Formula	Space group	expt.	Theory	Result
KGaSe3	P1	-	r2SCAN+rVV10	energy above hull 34 meV/atom; cohesive energy 3.28 eV/atom; density 3.96 g/cm³
RbAgHCl3	C2/m	-	r2SCAN+rVV10	energy above hull 89 meV/atom; cohesive energy 2.85 eV/atom; density 3.27 g/cm³
Ba2SrRhO6	C2/m	-	DFT-r2SCAN	energy above hull 0.0 meV/atom; cohesive energy 5.02 eV/atom; density 5.99 g/cm³
PbFe2I8	C2/m	-	r2SCAN+U+rVV10	energy above hull 80 meV/atom; density 4.83 g/cm³; formation energy with spin-orbit coupling -0.327 eV/atom
monoclinic In2Sr3P4	C2/c	In2Sr3P4 (orthorhombic, Pnnm): density = 4.28 g/cm³ (X-ray density)	r2SCAN+rVV10	energy above hull 16 meV/atom; cohesive energy 3.82 eV/atom; density 4.22 g/cm³
rhombohedral Zr7Cs2CBr18	R-3	-	r2SCAN+rVV10	energy above hull 0.0 meV/atom; cohesive energy 4.48 eV/atom; density 4.94 g/cm³
Na4HfTe4	I-42m	-	r2SCAN+rVV10	energy above hull 111 meV/atom; cohesive energy 3.34 eV/atom; density 3.82 g/cm³; formation energy with spin-orbit coupling -0.980 eV/atom
rhombohedral Ca2BN2Cl	R-3m	Ca2BN2Cl (orthorhombic): density = 2.523 g/cm³ (from X-ray cell)	DFT-r2SCAN	energy above hull 0.0 meV/atom; cohesive energy 5.29 eV/atom; density 2.44 g/cm³
trigonal K6Po2O	P-3m1	-	r2SCAN+rVV10	energy above hull 0.0 meV/atom; cohesive energy 2.63 eV/atom; density 3.68 g/cm³; formation energy with spin-orbit coupling -1.104 eV/atom